Calculated properties

We ran PET-OMAD-S (machine-learned potential) on Cu<sub>3</sub>Zn<sub>2</sub>Al<sub>5</sub> (Cm) and found that its conventional cell volume (Z = 2) is 290.1 Å³.
We ran DFT (r2SCAN) on Li2ReO4 (I41md) and found that its conventional cell volume is 264.0 Å³ and its number of atoms in the cell is 28.
When iron digermanide (FeGe<sub>2</sub>) (I4/mcm) is calculated with DFT (r2SCAN), the conventional cell volume is 172.4 Å³, the number of formula units Z is 4 and the volume per atom is 14.37 Å³.
When Nb<sub>2</sub>AuC (R-3m) is calculated with DFT (LDA), the conventional cell volume (hexagonal axes, 12 atoms) is 173.0 Å³ and the volume per atom is 14.42 Å³.
We ran rev-vdW-DF2 on PbIBr (Pnma) and found that its conventional cell volume (12 atoms) is 405.7 Å³ and its volume per atom is 33.81 Å³.
We ran DFT (r2SCAN) on Si<sub>4</sub>GeSn<sub>3</sub> (P-43m) and found that its conventional cell volume is 205.5 Å³ and its number of atoms in the cell is 8.
When CuAgSn (R-3m) is calculated with DFT-PBEsol, the conventional cell volume (hexagonal axes, Z = 6) is 338.4 Å³.
We ran DFT (r2SCAN) on BaAgSn (Imm2) and found that its conventional cell volume is 361.9 Å³, its number of atoms in the cell is 12 and its volume per atom is 30.16 Å³.